DFT results

We ran MACE-MPA-0 (machine-learned potential) on Nb6Ga2C in P4/mmm, no. 123 and found that its formation energy from the elements is -0.29 eV per atom. When GdNiAl2 in Cmcm, no. 63 is calculated with r²SCAN, the imaginary dielectric function ε2 (interband only) at 0.5 eV is 37, the imaginary dielectric function ε2 (interband only) at 0.75 eV is 25, the imaginary dielectric function ε2 (interband only) at 1 eV is 29, the imaginary dielectric function ε2 (interband only) at 1.25 eV is 28, the imaginary dielectric function ε2 (interband only) at 1.5 eV is 25 and the imaginary dielectric function ε2 (interband only) at 2 eV is 19.